Within HSE, Ba₂SnMnO₆ (Fm3̄m) (remark: not the ground state) is found to have a unit cell volume of 511.8 Å³, a number of formula units Z of 4 and a volume per atom of 12.79 Å³.
Within PET-MAD-S 1.6 (machine-learned potential), BaGe₃Si (I4mm) (remark: doubtful: it relaxed to a cell whose proportions differ from the given one's by over 8%) is found to have a volume of the unit cell of 228.5 Å³ and a number of atoms in the cell of 10.
niobium nitride (I4₁md) was studied in GGA-PBEsol, where its unit cell volume (8 atoms) equals 85.22 Å³.
Within r²SCAN, Hf₆CI₁₂ (R3̄) is found to have a unit cell volume (hexagonal axes, 57 atoms) of 1955 Å³.
Within MACE-MPA-0 (machine-learned potential), TiGaAl (P4/nmm) is found to have a unit cell volume (Z = 2) of 95.31 Å³ and a volume per atom of 15.88 Å³.
Within PET-OMat-S (machine-learned potential), wurtzite BAs (P63mc) is found to have a unit cell volume of 56.01 Å³ and a number of formula units Z of 2.
Within r2SCAN+U+rVV10, Cu₂CoBr₆ (Ibam) is found to have a volume of the conventional unit cell (Z = 4) of 976.7 Å³.
Rh₂CrSb (I4/mmm) was studied in GGA-PBE, where its cell volume V (8 atoms) equals 123.4 Å³.